Simulation summary

Within r²SCAN+rVV10, LiZnPS4 (space group I-4) is found to have a unit cell volume of 292.3 Å³, a number of formula units Z of 2 and a volume per atom of 20.88 Å³. Within r²SCAN, SrMo2O6 (space group R-3) is found to have a unit cell volume (hexagonal axes) of 1239 Å³ and a number of atoms in the cell of 81. IrAg2CuAl4 (space group P3m1) was studied in r²SCAN-L, where its unit cell volume (8 atoms) equals 127.1 Å³ and its volume per atom equals 15.88 Å³. SrGaAlSe4 (space group P4/nbm) was studied in GGA-PBEsol, where its unit cell volume (14 atoms) equals 364.6 Å³. Within r²SCAN+U, Sr10Cu5W4MoO30 (space group I4/m) is found to have a unit cell volume of 1242 Å³ and a number of atoms in the cell of 100. Ta8Ga (space group I4/mmm) was studied in r²SCAN, where its unit cell volume (18 atoms) equals 319.3 Å³. Tl2NaRhF6 (space group Fm-3m) was studied in r²SCAN+rVV10, where its unit cell volume equals 594.8 Å³ and its number of atoms in the cell equals 40. Within GGA-PBEsol, La3Y4Ni3 (space group P63mc) is found to have a unit cell volume of 504.0 Å³, a number of formula units Z of 2 and a volume per atom of 25.20 Å³. Bi6Cu3S10I (space group Pnma) was studied in GGA-PBEsol, where its unit cell volume (Z = 4) equals 1850 Å³. Li4CuNCl2 (space group Immm) was studied in r²SCAN, where its unit cell volume equals 249.1 Å³, its number of atoms in the cell equals 16 and its volume per atom equals 15.57 Å³. Within DFT-LDA, Ta3Nb3P2N4 (space group P1) is found to have a unit cell volume of 146.4 Å³ and a number of formula units Z of 1. MnFe2Ni9 (space group P4/mmm) was studied in GGA-PBEsol, where its unit cell volume (Z = 1) equals 128.1 Å³. Si2GeSn (space group P3m1) was studied in r²SCAN, where its unit cell volume equals 191.3 Å³, its number of atoms in the cell equals 8 and its volume per atom equals 23.92 Å³. Y2Ir4CuSi3 (space group P-4m2) was studied in r²SCAN, where its unit cell volume equals 165.7 Å³, its number of atoms in the cell equals 10 and its volume per atom equals 16.57 Å³. Within r²SCAN, YScAl (space group P-62m) is found to have a unit cell volume of 224.9 Å³ and a number of atoms in the cell of 9. Within r²SCAN, AgCuAuI4 (space group I-4) is found to have a unit cell volume of 469.7 Å³ and a number of formula units Z of 2.